## D019 Mg3Cd
r²SCAN results
cohesive energy E_coh: 1.63 eV atom⁻¹

## delta-AuSn
r²SCAN results
cohesive energy E_coh: 3.44 eV atom⁻¹

## MnP-type chromium arsenide
r²SCAN results
cohesive energy E_coh: 3.58 eV atom⁻¹

## omeiite (OsAs2) (Pnnm)
r²SCAN results
cohesive energy E_coh: 4.87 eV atom⁻¹

## wurtzite magnesium telluride, based on the r²SCAN-rVV10 crystal structure
RPA results
cohesive energy E_coh: 2.90 eV atom⁻¹
experiment: MgTe (phase not stated): cohesive energy = 132 kcal/mol (four-coordinate structure)

## α-dibismuth trimolybdenum dodecaoxide
r²SCAN results
cohesive energy E_coh: 5.18 eV atom⁻¹